First-principles data

Calculations on a two-dimensional crystal of SnMgSi2O6 in R3 (2 monolayers) with rev-vdW-DF2 yield an energy of cleavage of 0.22 J m-2.
Calculations on a sheet of AgAuCl4 in C2/c (2 layers) with PET-MAD-S 1.6+D3(BJ) (machine-learned potential) yield an energy of cleavage of 0.25 J m-2.